* Hf2SnS4Se2 [Cm]: r2SCAN+D3(BJ) mean nearest-neighbour (NN) distance of tin for a coordination number of 6 2.597 angstrom, mean nearest-neighbour (NN) distance of hafnium for a coordination number of 6 2.599 angstrom